DFT results

Formula, Symmetry, Theory, Remark, Net magnetic moment [μB per formula unit]
TaRuNi4, "F-43m, No. 216", HSE, another spin order may be lower, 3.06